mBEEF gives Hf₄IrAg (No. 123) a cell volume of 114.5 Å³ and a number of atoms in the cell of 6.

rev-vdW-DF2 predicts that CdClI (No. 12) has a unit-cell volume of 367.3 Å³ and a number of formula units Z of 4.

PBEsol gives BaY₃Ru (No. 194) a cell volume V (10 atoms) of 317.1 Å³.

r²SCAN+D4 predicts that EuZn₂P₂ (No. 164) has a cell volume V of 97.10 Å³ and a number of formula units Z of 1.

r2SCAN gives Ba₂Bi (No. 139) a volume of the unit cell (Z = 4) of 545.8 Å³ and a volume per atom of 45.48 Å³.

r2SCAN gives La₅Ni₂Au₂ (No. 64) a cell volume V of 961.9 Å³, a number of formula units Z of 4 and a volume per atom of 26.72 Å³.

r2SCAN predicts that SrCaRu₄As₄ (No. 12) has a volume of the unit cell (20 atoms) of 377.8 Å³.

SevenNet-0 (machine-learned potential) predicts that KTlIn₂Cl₄ (No. 10) has a conventional cell volume of 266.2 Å³, a number of formula units Z of 1 and a volume per atom of 33.28 Å³.

r2SCAN gives KYCu₂O₄ (No. 123) a volume of the unit cell of 103.9 Å³, a number of atoms in the cell of 8 and a volume per atom of 12.99 Å³.

r2SCAN gives TaC (No. 194) a unit cell volume of 52.32 Å³, a number of atoms in the cell of 4 and a volume per atom of 13.08 Å³.

HISS gives InGaSbP (No. 8) a unit cell volume of 635.3 Å³, a number of formula units Z of 6 and a volume per atom of 26.47 Å³.

r²SCANh gives NaInSe₂ (No. 166) a unit cell volume (hexagonal axes, 12 atoms) of 287.6 Å³ and a volume per atom of 23.97 Å³.

vdW-DF-C09 gives Sc₃Pt₂In (No. 123) a unit cell volume of 112.7 Å³ and a number of atoms in the cell of 6.

vdW-DF3-opt1 gives Ba₂HgMoO₆ (No. 225) a cell volume of 599.9 Å³ and a number of formula units Z of 4.

r2SCAN gives In₂Al₂N₃P (No. 8) a unit cell volume of 241.6 Å³, a number of atoms in the cell of 16 and a volume per atom of 15.10 Å³.

PET-OMAD-S (machine-learned potential) gives NaLiPdH₄ (No. 119) a volume of the unit cell of 154.7 Å³ and a number of atoms in the cell of 14.

PBEsol gives HfTaTi₂O₈ (No. 47) a unit-cell volume of 135.4 Å³, a number of atoms in the cell of 12 and a volume per atom of 11.28 Å³.

PET-OMAD-S (machine-learned potential) predicts that ordered Ba₀.₅Ca₁.₅Ge (No. 26) has a conventional cell volume (12 atoms) of 356.0 Å³ and a volume per atom of 29.67 Å³.

r2SCAN gives NaBiTi₂O₆ (No. 12) a volume of the conventional unit cell of 305.7 Å³, a number of atoms in the cell of 20 and a volume per atom of 15.29 Å³.

r2SCAN gives La₂Pt₆SiSb (No. 59) a volume of the unit cell of 418.0 Å³ and a number of formula units Z of 2.

PET-MAD-S 1.6 (machine-learned potential) gives Mg₂Be₄S₃Se₃ (No. 156) a cell volume V of 222.3 Å³ and a number of atoms in the cell of 12.

optB88-vdW predicts that Al₃InS₄Se₂ (No. 8) has a cell volume (20 atoms) of 518.8 Å³.

LDA predicts that CoNi₃Si₈ (No. 47) has a cell volume of 149.4 Å³ and a number of formula units Z of 1.

r2SCAN predicts that CsY₃S₄ (No. 166) has a unit-cell volume (hexagonal axes, 24 atoms) of 596.4 Å³ and a volume per atom of 24.85 Å³.